compound  symmetry  method  ρ$_{RPA}$ [g/cm^3]
Mg$_{2}$N$_{8}$Si$_{5}$  No. 9  derived from the RPA on the volume (on r2SCAN's orbitals)  2.957